Formula, Space group, Theory, Volume of the conventional unit cell (Z = 2) [Å³], Volume per atom [Å³]
KAgO2, C2/m, r2SCAN meta-GGA, 130.2, 16.27